DFT results

Q: What does r2SCAN+U give for NiPdF6 (R-3)?
A: The field gradient Vzz (Ni) is -0.60 ×10²¹ V/m², the field gradient's asymmetry (Ni) is 0.00, the quadrupole coupling size (Ni) is 2.35 MHz, the highest NQR line (Ni) is 1.18 MHz, the field gradient Vzz (F) is 22.5 ×10²¹ V/m² and the field gradient's asymmetry (F) is 0.28.

Task: estimate the r2SCAN+U with the gap of HSE06, with independent particles result for zircon-type BiVO4.
Answer: film's extinction coefficient k at 193 nm 1.21 and film's refractive index n at 193 nm 2.85

Task: estimate the r2SCAN result for the (11-21) surface of TbIrSn (P-62m) (slab: large).
Answer: adsorption energy of H by r2SCAN -0.81 eV

Task: estimate the r2SCAN result for YMg4Ga2 (Cmmm).
Answer: electrons per atom (filled shells, Y 4d) 2.1, band centre from the Fermi level (filled shells, Y 4d) -1.82 eV, electrons per atom (filled shells, Ga 4s) 1.3, band centre from the Fermi level (filled shells, Ga 4s) -6.56 eV, electrons per atom (filled shells, Ga 4p) 3.1 and band centre from the Fermi level (filled shells, Ga 4p) -2.38 eV